Calculated properties

LuAg3Sb2S6 (R-3) was studied in r2SCAN+rVV10, where its total spin moment equals 0.00 μB/formula unit.

tantalum niobium mercury nitride (Ta6Nb3Hg3N4) (P-31m, no. 162) was studied in DFT-PBEsol, where its net magnetic moment equals 0.00 μB per formula unit.

Within DFT-PBEsol, the Co-Ag compound CoAg3 (Pmm2, no. 25) (remark: another spin order may be lower) is found to have a magnetic moment of 1.72 μB per formula unit.

the Ac-Pt compound Ac2Pt (Fd-3m, no. 227) was studied in DFT (r2SCAN), where its magnetic moment equals 0.00 μB per formula unit.

Within DFT (r2SCAN), iron cobalt germanide (Fe6CoGe) (R-3m, no. 166) is found to have a total magnetic moment per formula unit of 17.65 μB.

Within DFT (r2SCAN), yttrium tin selenide (Y5Sn2Se5) (I4/mmm, no. 139) is found to have a total magnetic moment per formula unit of 0.00 μB.

Within r2SCAN+rVV10, Mn2SeS (Pmmn, no. 59) is found to have a magnetic moment per formula unit of 0.00 μB.

Within DFT-PBEsol, lutetium cobalt boride (LuCo3B2) (P6/mmm, no. 191) is found to have a total magnetic moment of 0.00 μB per formula unit.

Sr2(PF6)2ClF (C2) was studied in DFT (r2SCAN), where its net moment equals 0.00 μB/formula unit.

Within DFT (r2SCAN), Na11Ca2Sc2As3 (P-3m1) is found to have a net magnetic moment of 0.00 μB/formula unit.

Within DFT (r2SCAN), yttrium palladium sulfide (YPd3S4) (Pm-3n, no. 223) is found to have a magnetic moment per formula unit of 0.00 μB.

Co7Ge (Fm-3m) was studied in DFT (r2SCAN), where its net moment m per formula unit equals 11.80 μ_B.

Within DFT-PBEsol, Mn7Si (Fm-3m) (remark: doubtful; another spin order may be lower) is found to have a total magnetic moment of 6.22 μB per formula unit.

Within LDA (VWN), USbS (P4/nmm, no. 129) is found to have a net magnetic moment of 2.46 μB/formula unit.

ScMnCoGe2 (I-4m2) was studied in DFT (r2SCAN), where its total magnetic moment per formula unit equals 3.99 μB.

Sc2TiGe (Cmcm) was studied in WC (remark: another spin order may be lower), where its net magnetic moment equals 2.73 μB/formula unit.

Within r2SCAN+rVV10, Li4Cr2RuO7 (P1) is found to have a net magnetic moment of 4.00 μB/formula unit.

the Ti-Cu compound Ti2Cu3 (P4/nmm, no. 129) was studied in DFT (r2SCAN), where its net moment m per formula unit equals 0.00 μ_B.

SrAl2TeSe3 (C2, no. 5) was studied in HSEsol, where its total spin moment per formula unit equals 0.00 μB.

Within r2SCAN+rVV10, silver rhodium sulfide (AgRhS2) (P3m1, no. 156) is found to have a total spin moment per formula unit of 0.00 μB.

Within DFT (r2SCAN), magnesium scandium zirconium nitride (MgScZr3N5) (Cmmm, no. 65) is found to have a net magnetic moment of 0.00 μB per formula unit.

Within DFT (r2SCAN), Hf2Ti3N5 (R-3m) is found to have a total magnetic moment of 0.00 μB per formula unit.

Within r2SCAN+U, Tl2NiGeO5 (P-1, no. 2) is found to have a total magnetic moment of 0.00 μB/formula unit.

Within DFT (r2SCAN), TiGe3N5 (P6_3/mmc, no. 194) is found to have a net magnetic moment of 0.00 μB per formula unit.

Be4TeS3 (I-42m, no. 121) was studied in r2SCAN+rVV10, where its magnetic moment per formula unit equals 0.00 μB.

the Mn-Sn compound Mn5Sn3 (P6_3/mcm, no. 193) was studied in WC, where its magnetic moment per formula unit equals 15.40 μB.

Within r2SCAN+rVV10, Ac2SiF2 (P-3m1, no. 164) is found to have a magnetic moment of 0.00 μB per formula unit.

scandium titanium cobalt boride (Sc2TiCo5B2) (P4/mbm, no. 127) was studied in DFT-PBEsol, where its magnetic moment equals 0.00 μB per formula unit.

Within r2SCAN+rVV10, BaSrCaO3 (P3m1) is found to have a total spin moment of 0.00 μB per formula unit.

Ce2Ir3PdSi4 (P-4m2) was studied in hybrid DFT (HSE06) (remark: another spin order may be lower), where its total magnetic moment per formula unit equals 1.90 μB.

Within DFT (r2SCAN), InTaO4 (I41md) is found to have a total magnetic moment of 0.00 μB/formula unit.

Within PBE+U, sodium lithium manganese oxide (NaLi3Mn4O8) (C2/m, no. 12) is found to have a magnetic moment per formula unit of 0.00 μB.